{"formula": "tetragonal PtInSi", "sg": "P4/nmm", "case": "ε_[110] = +0.75%, uniaxial", "xc": "MACE-MPA-0 (machine-learned potential)", "volume [Å³ per atom]": 19}
{"formula": "cubic K4ThPa3O12", "sg": "Im-3m", "xc": "DFT-r2SCAN", "volume [Å³ per atom]": 17}
{"formula": "orthorhombic CdInCrO4", "sg": "Imma", "xc": "r²SCAN+U", "volume [Å³ per atom]": 13}
{"formula": "orthorhombic MgCrVO4", "sg": "Imma", "xc": "r²SCAN+U", "volume [Å³ per atom]": 11}